Q: What does r2SCAN with HSE06 band edges give for Li at the Be position in clinobarylite (BaBe2Si2O7)?
A: The (0/-1) CTL above the VBM is 1.84 eV and the (0/-1) CTL below the CBM is 5.80 eV.

Task: estimate the HSE result for F at the O position in layered perovskite lanthanum dititanate in P2_1, monoclinic (2a (0.4, 0.76, 0.06)) (remark: further charges may be stable).
Answer: (+1/0) CTL above the VBM 4.01 eV and (+1/0) CTL below the CBM 0.55 eV

Q: What does HSE give for the Zn-H pair (Zn_Ga–H_i) in β-gallium(III) oxide in C2/m, monoclinic?
A: The (+1/0) CTL above the VBM is 0.66 eV and the (+1/0) CTL below the CBM is 3.52 eV.

Task: estimate the HSE result for Sn on Sb's site in IrSb2 in P21/c (site 4e at 0.35 0.13 0.62).
Answer: (0/-1) CTL above the VBM 0.00 eV and (0/-1) CTL below the CBM 0.76 eV

Task: estimate the HSE result for Al on Zr's site next to Sr on Hf's site in HfZrO4 in Pc (an ordered alloy) (remark: the host may rearrange around Al_Zr–Sr_Hf(-1)).
Answer: (-1/-3) CTL above the VBM 1.81 eV and (-1/-3) CTL below the CBM 3.78 eV

Task: estimate the r2SCAN+rVV10 with HSE06 band edges result for C vacancy in RuC4O4 in Ibam (site 8j at 0.26 0.94 0).
Answer: (0/-1) CTL above the VBM 1.17 eV, (0/-1) CTL below the CBM 1.94 eV, (-1/-2) CTL above the VBM 1.94 eV and (-1/-2) CTL below the CBM 1.17 eV

Task: estimate the HSE result for F at the O position in orthorhombic bismuth triborate (4a (0.21, 0.31, 0.54)) (remark: further charges may be stable).
Answer: (+1/0) CTL above the VBM 4.59 eV and (+1/0) CTL below the CBM 0.78 eV

Q: What does r2SCAN with HSE06 band edges give for H in an interstitial position in trigonal SrCu2GeS4 in P3_221, trigonal?
A: The (+1/0) CTL above the VBM is 0.85 eV, the (+1/0) CTL below the CBM is 1.53 eV, the (0/-1) CTL above the VBM is 0.86 eV and the (0/-1) CTL below the CBM is 1.52 eV.

Q: What does r2SCAN with HSE06 band edges give for N at the Sb position in orthorhombic zinc monoantimonide in Pbca, orthorhombic?
A: The (0/-2) CTL above the VBM is 0.20 eV and the (0/-2) CTL below the CBM is 0.42 eV.

Q: What does HSE give for C at the O position in rhombohedral Te4O9 in R-3, rhombohedral (18f site at (0.03, 0.77, 0.55))?
A: The (+1/0) CTL above the VBM is 2.61 eV and the (+1/0) CTL below the CBM is 0.96 eV.

Q: What does DD-RSH-CAM give for O vacancy in Rh2O3 in Pbcn (site 4c at 0 0.55 0.25)?
A: The (0/-1) CTL above the VBM is 1.52 eV and the (0/-1) CTL below the CBM is 1.03 eV.

Task: estimate the HSE result for Be at the B position in rhombohedral Sr6CaHf(BO3)6 in R-3, rhombohedral.
Answer: (+1/-1) CTL above the VBM 1.50 eV and (+1/-1) CTL below the CBM 4.96 eV

Q: What does HSE give for C at the O position in tetragonal Ag2CdO4 in I4_1/a, tetragonal?
A: The (+1/0) CTL above the VBM is 1.51 eV, the (+1/0) CTL below the CBM is 0.64 eV, the (0/-1) CTL above the VBM is 1.85 eV and the (0/-1) CTL below the CBM is 0.30 eV.

Q: What does r2SCAN+rVV10 with HSE06 band edges give for N at the Te position in monoclinic Cu2HgSiTe2Se2 in C2, monoclinic?
A: The (0/-1) CTL above the VBM is 0.02 eV and the (0/-1) CTL below the CBM is 0.81 eV.

Task: estimate the HSE result for O on Te's site in MgTe in F-43m.
Answer: (0/-1) CTL above the VBM 2.82 eV and (0/-1) CTL below the CBM 0.51 eV

Task: estimate the r2SCAN with HSE06 band edges result for Ru at the Y position in YAG (YAG) in Ia-3d, cubic.
Answer: (+3/+2) CTL above the VBM 0.30 eV, (+3/+2) CTL below the CBM 5.96 eV, (+2/+1) CTL above the VBM 1.38 eV, (+2/+1) CTL below the CBM 4.88 eV, (+1/0) CTL above the VBM 2.53 eV and (+1/0) CTL below the CBM 3.72 eV